First-principles data

cubic GaP(110) covered by mullite-type Bi2Al4O9(010) by r2SCAN+rVV10 with HSE06 band edges -> band offset VBM(Bi2Al4O9) − VBM(GaP) -1.98 eV, band offset CBM(Bi2Al4O9) − CBM(GaP) -0.331 eV
tetragonal CuGaSe2(103) covered by monoclinic AlGa3N4(010) [wurtzite (11-20)] by r2SCAN+rVV10 with HSE06 band edges -> band offset VBM(AlGa3N4) − VBM(CuGaSe2) -1.41 eV, band offset CBM(AlGa3N4) − CBM(CuGaSe2) 0.958 eV
hexagonal LaSeF(10-10) covered by cubic BaZrO3(100) by r2SCAN+rVV10 with HSE06 band edges -> band offset VBM(BaZrO3) − VBM(LaSeF) -0.803 eV, band offset CBM(BaZrO3) − CBM(LaSeF) 1.43 eV
hexagonal WSe2(0001) covered by trigonal MgCl2(0001) by r2SCAN+rVV10 with HSE06 band edges -> band offset VBM(MgCl2) − VBM(WSe2) -3.89 eV, band offset CBM(MgCl2) − CBM(WSe2) 1.69 eV
P41212 SiO2(101) on P3121 Se(10-10) by r2SCAN+rVV10 with HSE06 band edges -> band offset VBM(SiO2) − VBM(Se) -4.13 eV, band offset CBM(SiO2) − CBM(Se) 1.85 eV
I4mm Pb2ZrTiO6(100) [perovskite (110)] on R3m BaTiO3(11-20) by r2SCAN+rVV10 with HSE06 band edges -> band offset VBM(Pb2ZrTiO6) − VBM(BaTiO3) 0.69 eV
P-3m1 Ge2Sb2Te5(0001) on Fd-3m Si(111) by r2SCAN+rVV10 with HSE06 band edges -> band offset VBM(Ge2Sb2Te5) − VBM(Si) 0.411 eV, band offset CBM(Ge2Sb2Te5) − CBM(Si) -0.372 eV
P63mc ZnO(11-20) on F-43m ZnS(110), fit 2 by r2SCAN+rVV10 with HSE06 band edges -> band offset VBM(ZnO) − VBM(ZnS) -0.885 eV, band offset CBM(ZnO) − CBM(ZnS) -1.77 eV; vs experimental value: the interface of ZnS with ZnO: valence band offset 1.7 eV (ZnS's edge is the higher, film, 298 K, UPS), conduction band offset 2.15 eV (ZnS's edge is the higher, film, 298 K, derived from measured valence offset and bandgap difference, UPS plus bandgaps)
hexagonal MoTe2(0001) covered by trigonal CaO2H2(0001) by r2SCAN+rVV10 with HSE06 band edges -> band offset VBM(CaO2H2) − VBM(MoTe2) -1.25 eV, band offset CBM(CaO2H2) − CBM(MoTe2) 3.68 eV
cubic CsPbF3(100) covered by defect chalcopyrite ZnAl2Se4(100) by r2SCAN+rVV10 with HSE06 band edges -> band offset VBM(ZnAl2Se4) − VBM(CsPbF3) -3.13 eV, band offset CBM(ZnAl2Se4) − CBM(CsPbF3) -2.67 eV
Fm-3m SrF2(110) on Ia-3 La2O3(110) by r2SCAN+rVV10 with HSE06 band edges -> band offset VBM(SrF2) − VBM(La2O3) -3.32 eV, band offset CBM(SrF2) − CBM(La2O3) 0.845 eV
tetragonal Zr3GeO8(001) covered by cubic C(100) by r2SCAN+rVV10 with HSE06 band edges -> band offset VBM(C) − VBM(Zr3GeO8) 2.87 eV, band offset CBM(C) − CBM(Zr3GeO8) 2.46 eV
tetragonal Ba4As2O(001) covered by trigonal HfS2(0001) by r2SCAN+rVV10 with HSE06 band edges -> band offset VBM(HfS2) − VBM(Ba4As2O) -1.51 eV, band offset CBM(HfS2) − CBM(Ba4As2O) -0.80 eV
Fm-3m LiI(110) on F-43m InAs(110), fit 2 by r2SCAN+rVV10 with HSE06 band edges -> band offset VBM(LiI) − VBM(InAs) -1.62 eV, band offset CBM(LiI) − CBM(InAs) 3.05 eV
tetragonal Bi2O2Se(101) covered by GaSe(0001) [P6_3/mmc] by r2SCAN+rVV10 with HSE06 band edges -> band offset VBM(GaSe) − VBM(Bi2O2Se) -0.61 eV
tetragonal Ba2ZnN2(110) covered by cubic InAs(110) by r2SCAN+rVV10 with HSE06 band edges -> band offset VBM(InAs) − VBM(Ba2ZnN2) 0.04 eV, band offset CBM(InAs) − CBM(Ba2ZnN2) -0.85 eV
tetragonal SnO2(101) covered by orthorhombic GeSe(100), fit 2 by r2SCAN+rVV10 with HSE06 band edges -> band offset VBM(GeSe) − VBM(SnO2) 2.93 eV, band offset CBM(GeSe) − CBM(SnO2) 1.41 eV
cubic CeO2(110) covered by cubic SiGe(110) by r2SCAN+rVV10 with HSE06 band edges -> band offset VBM(SiGe) − VBM(CeO2) 2.70 eV, band offset CBM(SiGe) − CBM(CeO2) 0.23 eV
Fm-3m BaF2(110) on P63/mmc BaAgSb(10-10), fit 2 by r2SCAN+rVV10 with HSE06 band edges -> band offset VBM(BaF2) − VBM(BaAgSb) -5.75 eV, band offset CBM(BaF2) − CBM(BaAgSb) 2.73 eV
tetragonal CuInS2(110) covered by cubic CuCl(110) by r2SCAN+rVV10 (remark: this method missed its lab check) -> band offset VBM(CuCl) − VBM(CuInS2) 0.41 eV, band offset CBM(CuCl) − CBM(CuInS2) 0.95 eV
cubic Si(110) covered by orthorhombic perovskite YScO3(100) by r2SCAN+rVV10 with HSE06 band edges -> band offset VBM(YScO3) − VBM(Si) -4.40 eV, band offset CBM(YScO3) − CBM(Si) 0.79 eV
cubic CdS(110) covered by tetragonal Bi2O2Se(103) by r2SCAN+rVV10 with HSE06 band edges -> band offset VBM(Bi2O2Se) − VBM(CdS) 0.696 eV
orthorhombic LaYO3(100) covered by tetragonal Ba2SnO4(001) by r2SCAN+rVV10 with HSE06 band edges -> band offset VBM(Ba2SnO4) − VBM(LaYO3) 0.395 eV, band offset CBM(Ba2SnO4) − CBM(LaYO3) -1.54 eV
cubic GaP(110) covered by orthorhombic PtO2(010) by r2SCAN+rVV10 with HSE06 band edges -> band offset VBM(PtO2) − VBM(GaP) -0.492 eV, band offset CBM(PtO2) − CBM(GaP) -0.591 eV
chalcopyrite CuAlTe2(103) covered by tetragonal CuInSe2(103), fit 2 by r2SCAN+rVV10 with HSE06 band edges (remark: not checked against measurements) -> band offset VBM(CuInSe2) − VBM(CuAlTe2) -0.21 eV, band offset CBM(CuInSe2) − CBM(CuAlTe2) -1.58 eV
tetragonal TeO2(110) covered by orthorhombic YF3(101) by r2SCAN+rVV10 with HSE06 band edges -> band offset VBM(YF3) − VBM(TeO2) -3.83 eV, band offset CBM(YF3) − CBM(TeO2) 2.35 eV
rhombohedral BiAlO3(11-20) covered by trigonal Si3N4(10-10) by r2SCAN+rVV10 with HSE06 band edges -> band offset VBM(Si3N4) − VBM(BiAlO3) 1.32 eV
monoclinic MgGeO3(110) covered by rhombohedral CaPtF6(12-32) by r2SCAN+rVV10 with HSE06 band edges -> band offset VBM(CaPtF6) − VBM(MgGeO3) -2.04 eV, band offset CBM(CaPtF6) − CBM(MgGeO3) -1.98 eV
trigonal CaMg2As2(0001) covered by orthorhombic Y3TaO7(110) by r2SCAN+rVV10 with HSE06 band edges -> band offset VBM(Y3TaO7) − VBM(CaMg2As2) -3.45 eV, band offset CBM(Y3TaO7) − CBM(CaMg2As2) -0.23 eV
cubic InSb(110) covered by cubic K2PtCl6(110) by r2SCAN+rVV10 with HSE06 band edges -> band offset VBM(K2PtCl6) − VBM(InSb) -2.97 eV, band offset CBM(K2PtCl6) − CBM(InSb) -0.260 eV
cubic Cs2SnCl6(111) covered by hexagonal MoTe2(0001) by r2SCAN+rVV10 with HSE06 band edges -> band offset VBM(MoTe2) − VBM(Cs2SnCl6) 2.72 eV, band offset CBM(MoTe2) − CBM(Cs2SnCl6) 0.0132 eV
orthorhombic Ag2GeO3(001) covered by cubic RuGe(110) by r2SCAN+rVV10 with HSE06 band edges -> band offset VBM(RuGe) − VBM(Ag2GeO3) 0.70 eV, band offset CBM(RuGe) − CBM(Ag2GeO3) 0.01 eV